First-principles data

In the lab, NaI (Fm-3m) shows a formation enthalpy of -288 kJ/mol, or -1.4926 eV/atom (298.16 K). According to HSE06, corrected for spin-orbit coupling, sodium iodide (NaI) (space group Fm3̄m, No. 225) has an enthalpy of formation of -1.40 eV atom⁻¹. According to r2SCAN, LaScMgGa (space group F4̄3m, No. 216) has an enthalpy of formation of -0.33 eV atom⁻¹. According to r2SCAN+rVV10, SiH₂Cl₆ (space group C2/c, No. 15) has an enthalpy of formation of -1.11 eV atom⁻¹. According to r2SCAN+rVV10, Cs4RbH5 (space group R-3m) has an enthalpy of formation of -0.29 eV atom⁻¹.